Simulation summary

Crystal, Space group, Theory, Result
Ba2GaNpO6, "Fm-3m, cubic", r2SCAN, effective density of valence states at 300 K 6.7e+19 per cm³; distance to the next valence band of its spin 0.81 eV; distance to the valence top of the other spin 1.90 eV
CeYBr5, "P2_1/m, monoclinic", r²SCAN+rVV10, effective density of valence states at 300 K 3.1e+20 per cm³; distance to the next valence band of its spin 0.00 eV
C10H14CrN2NaO8, C2/c, r²SCAN+rVV10, effective density of valence states at 300 K 1.4e+21 per cm³; distance to the next valence band of its spin 0.00 eV; distance to the valence top of the other spin 0.92 eV
Cs2CoCrS4, "Fddd, orthorhombic", r²SCAN+rVV10, effective density of valence states at 300 K 2e+20 per cm³; distance to the next valence band of its spin 0.00 eV; distance to the valence top of the other spin 0.79 eV
CrV5O12, "C2, monoclinic", r²SCAN+U, effective density of valence states at 300 K 1e+21 per cm³; distance to the next valence band of its spin 0.01 eV; distance to the valence top of the other spin 1.99 eV
Cs3WF8, I-42m, r²SCAN+U, effective density of valence states at 300 K 1.5e+21 per cm³; distance to the next valence band of its spin 2.32 eV; distance to the valence top of the other spin 2.39 eV
RbTl2VBr6, "R-3, rhombohedral", r²SCAN+U+rVV10, effective density of valence states at 300 K 3.4e+20 per cm³; distance to the next valence band of its spin 0.01 eV; distance to the valence top of the other spin 0.21 eV
C8H4CuN2O4, "Pnma, orthorhombic", r²SCAN+rVV10, effective density of valence states at 300 K 8.3e+20 per cm³; distance to the next valence band of its spin 0.00 eV